DFT results

With r2SCAN+U+rVV10, we obtain for La₂BiNiO₆ (space group P1̄) a calculated band-gap energy of 0.5 eV.

Calculations on YMnIn (space group C2/m) with r2SCAN+rVV10 yield a calculated band-gap energy of 0.0 eV.

With DFT-HSE06, we obtain for KCuTiSe₃ (space group P2₁/m) a calculated band-gap energy of 0.7 eV.

Calculations on MnB2 (space group P6/mmm) with rVV10+SOC yield a calculated band-gap energy of 0.0 eV. Experimentally, it has a band gap of 0 eV (a metal, no gap).

With DFT-HSE06, we obtain for SrSn2Br6·5H2O (space group C2/c) a calculated band-gap energy of 4.0 eV.

With DFT-r2SCAN, we obtain for VCo₄Pt (space group P6/mmm) a calculated band-gap energy of 0.0 eV.

Calculations on Cu₂InBS₄ (space group I4̄2m) with DFT-HSE06 yield a calculated band-gap energy of 1.4 eV.

With r2SCAN+rVV10, we obtain for InAlSe₂S (space group P3m1) a calculated band-gap energy of 1.7 eV.

With r2SCAN+rVV10, we obtain for LaScSb (space group I4/mmm) a calculated band-gap energy of 0.0 eV.

With DFT-r2SCAN, we obtain for TiFe5 (space group Cmmm) a calculated band-gap energy of 0.0 eV.

With DFT-HSE06, we obtain for BaAg₂MnV₂O₈ (space group P3̄) a calculated band-gap energy of 3.5 eV.

With DFT-HSE06, we obtain for RuCu₈ (space group I4/mmm) (under 9 GPa pressure) a calculated band-gap energy of 0.0 eV.